Computed values

Task: estimate the r2SCAN+rVV10 result for AuBi3Pd (P2_1/m).
Answer: cell volume V (10 atoms) 256.9 Å³

Q: What does DFT-PBEsol give for AlGaN3Sc (P3m1)?
A: The cell volume V is 57.75 Å³, the number of atoms in the cell is 6 and the volume per atom is 9.625 Å³.

Task: estimate the hybrid DFT (HSE06) result for Be2MgO3 (Pnma).
Answer: cell volume V 203.3 Å³ and number of formula units Z 4

Task: estimate the r2SCAN+U result for Sr3Co2O5Cl2 (Fmmm).
Answer: cell volume V 735.8 Å³ and number of atoms in the cell 48

Task: estimate the DFT-PBEsol result for CdMgSe3TeZn2 (Cm).
Answer: cell volume V 416.9 Å³ and number of formula units Z 2

Task: estimate the DFT (r2SCAN) result for CrGaNb2O8 (C2/m).
Answer: cell volume V (24 atoms) 300.7 Å³ and volume per atom 12.53 Å³

Task: estimate the SevenNet-l3i5 (machine-learned potential) result for zinc-blende Si0.5Ge0.5 (F-43m).
Answer: cell volume V (8 atoms) 174.9 Å³

Q: What does PET-MAD-S 1.6 (machine-learned potential) give for 2H-AsGa?
A: The cell volume V is 91.35 Å³ and the number of atoms in the cell is 4.